Calculated properties

RbTlCoI4 (P21/m) by r2SCAN+U+rVV10 -> field gradient Vzz (Co) 0.98 ×10²¹ V/m², field gradient's asymmetry (Co) 0.81, quadrupole coupling size (Co) 9.94 MHz, highest NQR line (Co) 1.98 MHz
Sr<sub>2</sub>HgP<sub>2</sub> (I4/mmm, #139) by the RPA on formation and cohesion (on r2SCAN's orbitals) -> formation energy by the RPA -0.93 eV per atom, cohesive energy by the RPA 2.96 eV per atom
K<sub>2</sub>Y<sub>2</sub>HfSe<sub>6</sub> (C2/m, #12) by HSE -> calculated band gap 2.37 eV
MgAl2PbO6 (P-3m1) by LAK -> reflectance at 589 nm 7.291 %, refractive index at 589 nm 1.717, extinction coefficient at 589 nm 0.163, refractive index at 193 nm 1.935, extinction coefficient at 193 nm 0.504
In6AsP2Sb3 (C2/m) by r²SCAN -> density of states within about 0.4 eV of the Fermi level 0.437 states/eV per atom
KTl<sub>2</sub>AlF<sub>6</sub> (Fm-3m, #225) by r²SCAN -> energy above hull 0.0 meV/atom, cohesive energy 4.36 eV/atom, density 6.03 g/cm³, formation energy with spin-orbit coupling -2.934 eV/atom
HgZr(AsO<sub>4</sub>)<sub>2</sub> (C2/m, #12) by r2SCAN shifted to the HSE06 gap -> onset of direct absorption at 1 per μm 5.56 eV, calculated onset above band gap 0.85 eV, onset of direct absorption at 10 per μm 6.09 eV, direct absorption at 589 nm 0.00 per μm, efficiency of an ideal solar cell 0.5 μm thick by direct absorption 0.0 %
In<sub>3</sub>BAs<sub>3</sub>Sb (Pm, #6) by SOGGA -> bulk modulus 59 GPa
BaSrVF<sub>6</sub> (P-31c, #163) by r2SCAN+U -> bulk modulus 52 GPa
ordered SrSe<sub>0.25</sub>S<sub>0.75</sub> (C2/m, #12), substitutional Er on the Sr site (Er<sub>Sr</sub>), Wyckoff 4i, x = 0.37, y = 0, z = 0.13, growth conditions giving the defect its lowest formation energy by r2SCAN+rVV10 with HSE06 band edges -> formation energy with Fermi level at valence band top (charge +1) -2.52 eV, formation energy with Fermi level at valence band top (charge 0) 0.70 eV
PbLa<sub>3</sub>VO<sub>8</sub> (Cmcm, #63), holes by r2SCAN + spin-orbit coupling -> highest power factor over relaxation time (300 K) 11 ×10¹⁰ W/(m K² s), highest power factor over relaxation time (600 K) 16 ×10¹⁰ W/(m K² s), highest power factor over relaxation time (900 K) 17 ×10¹⁰ W/(m K² s)
cubic antiperovskite Na<sub>3</sub>OCl, substitutional N on the O site (N<sub>O</sub>), optimal growth conditions for forming the defect by r2SCAN with HSE06 band edges -> formation energy with Fermi level at valence band top (charge 0) 2.35 eV, formation energy with Fermi level at valence band top (charge -1) 5.31 eV
Sn(BF4)I (C2/m) by r2SCAN+rVV10 -> electron mass (along c) 1.1 m_e, electron mass (along b) 1.2 m_e, electron mass (normal to the bc plane) 1.8 m_e
Sc3NiPt2 (P-3m1) by r²SCAN -> reflectance (450 nm) 26 %, reflectance (550 nm) 41 %, reflectance (633 nm) 54 %, reflectance (650 nm) 56 %
CaIn<sub>2</sub>P<sub>2</sub> (P6<sub>3</sub>/mmc, #194), P vacancy defect (Vac<sub>P</sub>) by HSE -> transition level above valence band (+1/0) 0.31 eV, transition level below conduction band (+1/0) 0.80 eV, transition level above valence band (0/-1) 0.46 eV, transition level below conduction band (0/-1) 0.66 eV, transition level above valence band (-1/-2) 1.02 eV, transition level below conduction band (-1/-2) 0.09 eV
C<sub>20</sub>H<sub>22</sub>CuO<sub>4</sub> (P-1, #2) by HSE -> calculated band gap 2.97 eV
AgMnPO<sub>4</sub> (P-1, #2) by HSE -> electronic permittivity 3.28, refractive index 1.81, birefringence 0.015, reflectance below the gap 0.083, electronic polarisability 8.88 Å³ per formula unit
ordered Hg<sub>0.5</sub>Zn<sub>0.5</sub>S<sub>0.5</sub>Se<sub>0.5</sub> (R3m, #160), -0.5% biaxial strain parallel to (0001) by Stillinger-Weber (force field) -> lowest optical phonon at the zone centre (negative if imaginary) 40.64 cm⁻¹
Ca<sub>2</sub>MgIr<sub>2</sub> (Immm, #71) by r²SCAN -> field gradient Vzz (Ca) -3.11 ×10²¹ V/m², field gradient's asymmetry (Ca) 0.79, quadrupole coupling size (Ca) 3.07 MHz, highest NQR line (Ca) 0.614 MHz, field gradient Vzz (Mg) 3.28 ×10²¹ V/m², field gradient's asymmetry (Mg) 0.85
Al<sub>2</sub>Ge<sub>2</sub>O<sub>7</sub> (C2/c, #15), (001)-oriented surface, Al termination above 2 O by r²SCAN -> outer atoms move out from slab middle (Al) -0.72 Å
NaZnInCl<sub>6</sub> (P-31c, #163) by r2SCAN+rVV10 -> hole mass (in the ab plane) 4.4 m_e, hole mass (along c) 6.8 m_e
CsCuMgS<sub>2</sub> (Cmme, #67) by HSE -> calculated least direct gap 3.28 eV, calculated band gap with spin-orbit coupling 3.27 eV
Y<sub>3</sub>RhPd<sub>2</sub>Sn<sub>3</sub> (P-62m, #189) by r²SCAN -> resistivity times mean free path along worst axis 45.6 ×10⁻¹⁶ Ω m²
rutile TiO2 (P42/mnm), Ni on Ti's site by r2SCAN with HSE06 band edges (remark: further charges may be stable) -> emission width at 300 K (electron capture at charge -1) 0.66 eV
ScFeRuP<sub>2</sub> (I-4m2, #119) by r²SCAN -> absorption of a small sphere in water (400 to 700 nm) 14 μm²/μm³, absorption of a small sphere in water (700 to 1350 nm) 6.3 μm²/μm³
TiMoRu2 (P4/mmm), +1.6% biaxial strain in the (100) plane, other dimensions held by DFT-LDA (remark: doubtful: the average over energy may be far from the value at the Fermi level itself, and can even change the other way) -> density of states within about 0.2 eV of the Fermi level 0.807 states/eV per atom
ZnAlBTe<sub>4</sub> (I-4, #82) by GGA-PBEsol -> energy of formation -0.12 eV per atom
AgIn3P2Te2 (P-4m2), Ag vacancy by DD-RSH-CAM -> transition level above valence band (0/-1) 0.05 eV, transition level below conduction band (0/-1) 0.79 eV
HfCuGa (P6<sub>3</sub>/mmc, #194) by r2SCAN, intrinsic part, bands filled at 300 K -> spin Hall conductivity in r2SCAN -322 ħ/e S/cm
ScZrTi<sub>2</sub>N<sub>4</sub> (P2/m, #10) by r²SCAN (remark: metallic, and in good metals electrons carry most of the heat) -> bulk over shear modulus 1.46, longitudinal sound speed 9.41 km/s, transverse sound speed 5.63 km/s, mean sound speed 6.23 km/s, Debye temperature 846 K, minimum lattice thermal conductivity 2.4 W/(m K)
Na<sub>2</sub>PdSe<sub>2</sub> (Cmc2<sub>1</sub>, #36) by r²SCAN -> r2SCAN gap without the coupling 0.91 eV
BaGa(BO<sub>3</sub>)F<sub>2</sub> (P6<sub>3</sub>/m, #176), electron carriers by r2SCAN + spin-orbit coupling -> highest power factor over relaxation time (300 K) 2.9 ×10¹⁰ W/(m K² s), highest power factor over relaxation time (600 K) 8.0 ×10¹⁰ W/(m K² s), highest power factor over relaxation time (900 K) 15 ×10¹⁰ W/(m K² s)